Computed values

Formula; Symmetry; Method; Lattice thermal conductivity at 300 K by Slack's formula [W/(m K)]
BaMnTeO6; P312; Slack's formula on r2SCAN's elastic constants; 5.31